Sr5V2CrO10 in Cm / PBE+U / unit cell volume (36 atoms): 523.8 Å³ / volume per atom: 14.55 Å³
Mg8Pt4Pd2ZnIn in P2/m / PBEsol / unit cell volume: 258.8 Å³ / number of formula units Z: 1
Ga3Al2As4Sb in R3m / PET-OMAD-S (machine-learned potential) / volume of the conventional unit cell (hexagonal axes): 716.6 Å³ / number of atoms in the cell: 30
CaMg14VO16 in P4/mmm / r2SCAN+U / cell volume V (Z = 1): 309.8 Å³